Computed values

Within r2SCAN+rVV10, tetragonal KNiP (No. 129) is found to have a unit cell volume of 151.8 Å³ and a number of formula units Z of 2. Within GGA-PBEsol, orthorhombic InAuO (No. 67) is found to have a unit cell volume of 236.7 Å³ and a number of atoms in the cell of 12. triclinic GeTe2Se2S6O18F6 (No. 2) was studied in r2SCAN+D4, where its unit cell volume (Z = 1) equals 579.2 Å³ and its volume per atom equals 16.55 Å³. Within r2SCAN meta-GGA, MgAgAs-type LuPtSb is found to have a unit cell volume of 273.8 Å³ and a number of formula units Z of 4. Within r2SCAN+SOC, orthorhombic BaSrPd2Al4 (No. 38) is found to have a unit cell volume (16 atoms) of 378.0 Å³. Hf4Ir3Pd (Pm) was studied in r2SCAN meta-GGA, where its unit cell volume (8 atoms) equals 144.6 Å³ and its volume per atom equals 18.08 Å³. hexagonal NaMgN (No. 194) was studied in r2SCAN meta-GGA, where its unit cell volume equals 86.76 Å³, its number of formula units Z equals 2 and its volume per atom equals 14.46 Å³. Within r2SCAN meta-GGA, NaSr5Tl6 (Immm) is found to have a unit cell volume (Z = 2) of 778.1 Å³.